First-principles data

[r2SCAN+rVV10] C12H12CoN10O2 (space group Aea2, no. 41): volume = 9.9 Å³ per atom